DFT results

Crystal	Symmetry	Method	Result
monoclinic Zn2Ge2AsP3	#5	BLYP	cell volume V 367.0 Å³; number of atoms in the cell 16; volume per atom 22.94 Å³
monoclinic Cd2PdNpO6	#12	r²SCAN+U	unit cell volume 277.8 Å³; number of formula units Z 2; volume per atom 13.89 Å³
orthorhombic Ca2Rh2Zn	#71	OFR2	unit cell volume 197.8 Å³; number of atoms in the cell 10
monoclinic Sc2Ti2O7	#12	r²SCAN+U+rVV10	volume of the unit cell (Z = 2) 286.4 Å³; volume per atom 13.02 Å³
monoclinic Sc8AlInSe2S4	#12	DFT-PBEsol	unit cell volume 607.6 Å³; number of formula units Z 2
cubic PrPt2	#227	DFT (r2SCAN)	volume of the conventional unit cell (Z = 8) 471.8 Å³; volume per atom 19.66 Å³
SrPr2CoO5	I4/mcm	PBE+U	unit cell volume (36 atoms) 532.8 Å³
tetragonal Ti4Al	#87	r²SCAN-L	unit cell volume (Z = 2) 167.5 Å³; volume per atom 16.75 Å³
tetragonal Cs2CuInBr6	#139	PET-OMat-S (machine-learned potential)	cell volume V (Z = 2) 704.8 Å³
cubic gallium(III) arsenide	-	DFT-PBE	volume of the conventional unit cell (Z = 4) 189.6 Å³
cubic Mn4Co8Si3B	#221	DFT (r2SCAN)	unit cell volume (16 atoms) 168.2 Å³
orthorhombic strontium tellurite	#58	r²SCANh	unit cell volume (80 atoms) 1569 Å³
Pd6InBi2	P-62m	DFT (r2SCAN)	cell volume 162.7 Å³; number of formula units Z 1
cubic MgHfF6	#225	HSEsol	volume of the conventional unit cell 496.3 Å³; number of atoms in the cell 32
monoclinic AlSiS	#12	optPBE-vdW	unit cell volume 265.7 Å³; number of formula units Z 4; volume per atom 22.14 Å³
orthorhombic manganese difluoride	#60	r²SCANh	cell volume 152.8 Å³; number of formula units Z 4